| compound | space group | functional | result |
|---|---|---|---|
| AuI₃Rb | C2/m | MS2 | conventional cell volume 813.4 Å³; number of atoms in the cell 20 |
| In₂SeTe | P4/mmm | LDA | volume of the unit cell (4 atoms) 105.7 Å³; volume per atom 26.42 Å³ |